DFT results

Calculations on Sr3Sn2O7 in I4/mmm with HSE06 hybrid DFT yield a theoretical smallest direct gap of 4.38 eV, a theoretical SOC-corrected band gap of 3.91 eV and a theoretical direct band gap with SOC of 4.37 eV.
With HSE06 hybrid DFT, we obtain for Na4Ag3BaF12 in Im-3 a theoretical smallest direct gap of 3.97 eV.